Simulation summary

Ag2TcCl4F2 in C2/m, no. 12 by HSE -> computed direct gap Eg^dir 2.73 eV
CsErCdSe3 in Cmcm, no. 63 by r2SCAN+rVV10 (remark: 4f levels left out) -> computed direct gap Eg^dir 2.69 eV